Calculated properties

According to MACE-MPA-0 (machine-learned potential), Zn2Hg4TeSSe4 in Cm (1/1 superlattice) has a Debye temperature from elastic constants of 162.4 K. According to DFT (PBEsol), K4GaI5 (potassium gallium iodide) in I4 has a Debye temperature from elastic constants of 128.4 K. According to HSE06 hybrid DFT, Ag2Se (silver(I) selenide) in Cmcm (same cell size and shape as Ag2S) (remark: doubtful: it relaxed to a cell whose proportions differ from the given one's by over 8%) has a Debye temperature from elastic constants of 113.1 K. Experiment gives unstrained Ag2Se (P212121) a Debye temperature of 141 K (298 K). According to HSE12s, CrRh2 intermetallic in I4/mmm has a Debye temperature from elastic constants of 509.8 K. At the PET-OMAD-S (machine-learned potential) level, Pb3S2BrCl in Cm shows a Debye temperature from elastic constants of 125.8 K. According to PET-OMAD-S (machine-learned potential), In3Al3As2N3Sb in Cm has a Debye temperature from elastic constants of 317.9 K. According to DFT (PBEsol), MgHgZn2Te4 (magnesium mercury zinc telluride) in R3m has a Debye temperature from elastic constants of 178.8 K. At the DFT (PBEsol) level, Ca9Te2Se in C2/m shows a Debye temperature from elastic constants of 197.9 K. According to DFT (PBEsol), ScAlN2 (scandium aluminum nitride) in Cmmm has a Debye temperature from elastic constants of 970.0 K. According to r2SCAN meta-GGA, WMoNi2 intermetallic in P4/mmm (same cell size and shape as WMoRu2) has a Debye temperature from elastic constants of 338.8 K. At the DFT (PBEsol) level, Zn2Ga2N2SO in Pm shows a Debye temperature from elastic constants of 461.3 K. At the DFT (PBEsol) level, Ga3AlBSb5 in Imm2 shows a Debye temperature from elastic constants of 274.5 K.